First-principles data

SevenNet-0 (machine-learned potential) predicts that HNiOCl in P6_3mc has an atomic volume of 13.3 Å³ per atom.
r2SCAN+U shifted to the HSE06 gap predicts that BaNdFe2O5 in P4/mmm (remark: 4f levels left out) has a calculated absorption onset relative to the band gap of 0.11 eV.
r2SCAN+rVV10 gives a film of orthorhombic TiSi (001) on tetragonal Bi2O2Se (112) a minimum distance across the interface d_min of 1.90 Å.
r2SCAN+rVV10 predicts that Ba6N3HCl2 in P-3m1 has a Ba-projected ⟨ωph⟩ of 89 1/cm, a N-projected ⟨ωph⟩ of 236 1/cm, a H-projected ⟨ωph⟩ of 582 1/cm and a Cl-projected ⟨ωph⟩ of 130 1/cm.
optB88-vdW predicts that Y3LuSb2Te2 in Cm (remark: doubtful: it includes the strain energy of another functional's geometry) has a heat of formation of -1.29 eV per atom.
r2SCAN+U+rVV10 gives InCrBr3 in P21/c a net magnetization of 0.00 μB/atom.
DFT-PBEsol gives Cu3Ir2 in R-3m a K0 of 237 GPa.
DFT-r2SCAN predicts that Al2PdCuTi2 in C2/m has a mean bond length between the Ti site and its 16 nearest neighbours of 2.989 Å.